DFT results

formula; method; shortest distance across [Å]; interface dipole [eV]
C2/m TaSb2(001) on Fd-3m Y2Ti2O7(110); r2SCAN+rVV10; 1.93; 0.76
monoclinic Ba2ZnO3(001) with a hexagonal Mg(0001) overlayer, coincidence cell 2; r2SCAN+rVV10; 1.98; 2.63
cubic NaBr(100) with a tetragonal Hf3Te2(001) overlayer; r2SCAN+rVV10; 3.57; -0.126
rhombohedral InSe(0001) with a cubic Pd(111) overlayer; r2SCAN+rVV10; 2.44; 0.640
orthorhombic FeP2(010) with an orthorhombic WTe2(001) overlayer, coincidence cell 2; r2SCAN+rVV10; 3.30; -0.597
monoclinic Ca3V2O8(11-2) with a cubic Cu(100) overlayer; r2SCAN+rVV10; 2.01; 0.949
tetragonal ZrSiO4(110) with a monoclinic CoGe(110) overlayer; r2SCAN+rVV10; 1.91; 0.21
P63/mmc Ru(0001) on Fm-3m Tl2PtCl6(111); r2SCAN+rVV10; 2.45; 0.11